- LiRbBr<sub>2</sub> in Cmcm, (001)-oriented surface, a half layer of RbLiBr termination above Br, from the bulk band edges: DFT-HSE06 surface ionization energy 6.35 eV
- GaSr<sub>2</sub>AsSe<sub>5</sub> in Cmc2<sub>1</sub>, (010)-oriented surface, AsSe termination above Se, from the bulk band edges: r2SCAN+rVV10 surface ionization energy 5.80 eV
- PBr7 in Pnma, (011) surface, ending in half a plane of Br over Br, Br, PBr, Br, Br, PBr, Br, Br, 2 Br and Br, from the bulk band edges: r2SCAN+rVV10 surface ionization energy 6.35 eV
- AlCd<sub>2</sub>AgSe<sub>4</sub> in I-42m, (110)-oriented surface, Se termination above 2 Cd, from the bulk band edges: DFT-HSE06 surface ionization energy 6.35 eV